At the r²SCAN+U level, MgCoF4 (I41md) shows a magnetic moment per atom of 0.00 μB/atom.